Simulation summary

La4RuPd2 [C2/m]; r²SCAN; unit-cell volume: 395.1 Å³; number of atoms in the cell: 14; volume per atom: 28.22 Å³
tetragonal NaNi4Zn8 [I4/mmm]; r²SCAN; unit-cell volume: 354.4 Å³; number of formula units Z: 2
C40 tantalum digermanide; OFR2; unit-cell volume: 142.7 Å³; number of atoms in the cell: 9
monoclinic NiPtBi3 [P21/m]; HSE06; unit-cell volume: 231.3 Å³; number of formula units Z: 2; volume per atom: 23.13 Å³
orthorhombic CFTS (Cu2FeSnS4) [Fmm2]; PBEsol; unit-cell volume (Z = 4): 608.7 Å³
tetragonal YTiCo2 [P4/mmm]; r²SCAN; unit-cell volume: 64.24 Å³; number of atoms in the cell: 4
Ti3Co2In3 [P-62m]; r²SCAN; unit-cell volume (Z = 1): 133.2 Å³
rhombohedral Mn3Fe2 [R-3m]; r²SCAN; unit-cell volume (hexagonal axes, 15 atoms): 202.7 Å³